First-principles data

Au$_{4}$I$_{3}$Cl [Cmm2, no. 35] by r²SCAN+rVV10 → hole mass (along a) 0.34 m_e, hole mass (along b) 0.54 m_e, hole mass (along c) 8.7 m_e
Na$_{2}$SnF$_{6}$ [P4$_{2}$/mnm, no. 136] by r²SCAN → hole mass (in the ab plane) 7.4 m_e, hole mass (along c) 11 m_e
Fr$_{2}$NiF$_{5}$ [P4/mmm, no. 123] by r²SCAN+U → hole mass (along c) 0.61 m_e
La$_{2}$Ti$_{2}$O$_{7}$ [C2/m, no. 12] by r²SCAN → hole mass (at 16° from a) 1.6 m_e, hole mass (at 16° from the normal to the ab plane) 3.0 m_e, hole mass (along b) 5.2 m_e
C$_{5}$H$_{6}$N$_{6}$ [P2/c, no. 13] by r²SCAN+rVV10 → hole mass (along b) 6.2 m_e, hole mass (at 8° from the normal to the bc plane) 11 m_e, hole mass (at 8° from c) 24 m_e
AgPb$_{2}$Cl$_{5}$ [C2/c, no. 15] by r²SCAN+rVV10 → hole mass (along c) 0.69 m_e, hole mass (along b) 0.85 m_e
FeCrTeO$_{6}$ [P4$_{2}$nm, no. 102] by r²SCAN+U → hole mass (in the ab plane) 3.4 m_e, hole mass (along c) 22 m_e
TiO(SO$_{4}$)·H$_{2}$O [P2$_{1}$2$_{1}$2$_{1}$, no. 19] by r²SCAN → hole mass (along a) 0.75 m_e